DFT results

| crystal | symmetry | case | theory | result |
|---|---|---|---|---|
| Y2Cr2Si2C | C2/m | (20-1) surface, ending in Y over C and, on the other side, ending in Cr over Si | r2SCAN meta-GGA | mean surface excess energy per unit area 2.19 J/m2; isotropic part of the mean tensile surface stress 0.9 N/m |
| Mg6ScY2 | P6/mmm | - | r2SCAN meta-GGA | spectral width of the indefinite-permittivity range 0.00 eV; average imaginary part of the interband relative permittivity (800–2500 nm) 37 |
| Au3Pd6Fe | P2_1/m | - | r2SCAN meta-GGA | n(Fe 3d) per atom summed over filled states 6.3; centroid of the occupied Fe 3d PDOS (EF = 0) -4.14 eV; n(Pd 4d) per atom summed over filled states 9.4; centroid of the occupied Pd 4d PDOS (EF = 0) -2.52 eV; n(Au 5d) per atom summed over filled states 9.7; centroid of the occupied Au 5d PDOS (EF = 0) -4.10 eV |
| CoSr4SbO8 | Cmmm | T = 300 K | r²SCAN+U | median heat-carrier MFP 2.3 nm; median velocity of the phonons responsible for heat conduction 2.8 km/s; median phonon lifetime (heat-carrying modes) 1.0 ps |
| CsPuF5 | C2/c | - | r²SCAN shifted to the HSE06 gap | index of refraction at 589 nm for light polarized 10° from the c-axis 1.38; index of refraction along b at a wavelength of 589 nm 1.42; n(589 nm) nearly ⊥ bc 1.43 |
| NiCu3O6 | Cmmm | - | r²SCAN+U | imaginary dielectric function ε2 (interband only) at 0.5 eV 10; imaginary dielectric function ε2 (interband only) at 0.75 eV 8.7; imaginary dielectric function ε2 (interband only) at 1 eV 13; imaginary dielectric function ε2 (interband only) at 1.25 eV 18; imaginary dielectric function ε2 (interband only) at 1.5 eV 17; imaginary dielectric function ε2 (interband only) at 2 eV 13 |
| NiLi5OF5 | P4/mmm | - | HSE06 hybrid DFT | calculated minimum direct band gap 4.67 eV |
| SnCoBiO5 | C2/c | - | r²SCAN+U | electron effective mass mn* (density of states) 10 m_e; effective conduction band density of states (300 K) 8.2e+20 cm^-3; ΔE to next CB (same spin) 0.01 eV; hole effective mass 4.1 m_e; density of states effective mass of holes 5.2 m_e; VB effective density of states at room temperature 3e+20 cm^-3 |